Task: estimate the RPA@r²SCAN result for TaPd (P4/mmm).
Answer: energy of formation -0.31 eV per atom

Q: What does GGA-PBEsol give for rhombohedral Ba3Mg3AsP2H3 (R3)?
A: The energy of formation is -0.84 eV per atom.

Task: estimate the r²SCAN result for the (100) surface plane of tetragonal Rb2NaHgF6 (rubidium sodium mercury fluoride) (I4/m) (6.1 Å thick).
Answer: mean distance to the nearest neighbour 2.208 Å, distance between the film's outermost nuclei 5.440 Å and shortest distance between two atoms 2.045 Å

Q: What does r²SCAN+U give for dorallcharite (TlFe3(SO4)2(OH)6)?
A: The electron mass (in the ab plane) is 3.5 m_e.

Q: What does r²SCAN+rVV10 give for monoclinic La6BiSb3Te2 (C2/m)?
A: The states at the Fermi level per eV per atom of its element (La 5d) is 0.57, the states at the Fermi level per eV per atom of its element (La 4f) is 0.089, the states at the Fermi level per eV per atom of its element (Bi 6s) is 0.002, the states at the Fermi level per eV per atom of its element (Bi 6p) is 0.094, the states at the Fermi level per eV per atom of its element (Sb 5s) is 0.002 and the states at the Fermi level per eV per atom of its element (Sb 5p) is 0.075.

Q: What does r²SCAN+rVV10 shifted to the HSE06 gap give for monoclinic Sr2HfS4 (strontium hafnium sulfide) (P2_1/m)?
A: The refractive index at long wavelengths is 2.20, the electronic permittivity is 4.85, the refractive index at 589 nm is 2.30, the birefringence at long wavelengths is 0.058, the birefringence at 589 nm is 0.062 and the Abbe number is 16.

Q: What does r²SCAN give for hexagonal TaC (tantalum carbide) (P6_3/mmc)?
A: The shear modulus is 230 GPa and the Young's modulus is 561 GPa.
Measurements on TaC (Fm-3m) find a shear modulus of 221 GPa and a Young's modulus of 560 GPa.

Task: estimate the HSE06 + spin-orbit coupling result for holes in alpha-MoSi2 (I4/mmm).
Answer: Seebeck coefficient at 300 K (doping 1e+18 per cm³) 2 μV/K, Seebeck coefficient at 300 K (doping 1e+19 per cm³) 2 μV/K, Seebeck coefficient at 300 K (doping 1e+20 per cm³) 2 μV/K and Seebeck coefficient at 300 K (doping 1e+21 per cm³) 3 μV/K

Task: estimate the r²SCAN result for hexagonal intermetallic Sc2Ga (P6_3/mmc).
Answer: unscreened plasma energy of free electrons 2.81 eV, least unscreened plasma energy over polarisations 2.50 eV, lowest plasmon 14.10 eV, sunlight absorbed by an opaque piece 49 %, daylight through a 10 nm film 31 % and width of hyperbolic range 0.00 eV

Task: estimate the r²SCAN result for orthorhombic intermetallic Nb2VRh5 (Pbam).
Answer: mean Bader charge (Nb) 1.37 e, mean Bader charge (V) 1.07 e and mean Bader charge (Rh) -0.76 e

Task: estimate the r²SCAN result for hexagonal intermetallic Mg4NiPtIn2 (P-6m2).
Answer: volume 19.0 Å³ per atom

Task: estimate the r²SCAN+rVV10 shifted to the HSE06 gap result for FrGdHgS3 (Cmcm).
Answer: refractive index at long wavelengths 2.30, electronic permittivity 5.31, refractive index at 589 nm 2.43, birefringence at long wavelengths 0.179, birefringence at 589 nm 0.222 and Abbe number 12

Task: estimate the r²SCAN result for orthorhombic MoCoGe (molybdenum cobalt germanide) (Pnma) (under an applied pressure of 6 GPa) (remark: doubtful: the average over energy may be far from the value at the Fermi level itself, and can even change the other way).
Answer: density of states within about 0.4 eV of the Fermi level 0.826 states/eV per atom

Q: What does HSE give for TiAlNb2C4 (P-1)?
A: The density of states within about 0.4 eV of the Fermi level is 0.164 states/eV per atom.

Q: What does r²SCAN+U give for orthorhombic CrSn2F11 (chromium tin fluoride) (Iba2)?
A: The energy above hull is 89 meV/atom, the density is 5.02 g/cm³ and the formation energy with spin-orbit coupling is -2.662 eV/atom.

Task: estimate the r²SCAN+U result for K3MoO4 (Pmn21).
Answer: energy above hull 33 meV/atom and density 2.74 g/cm³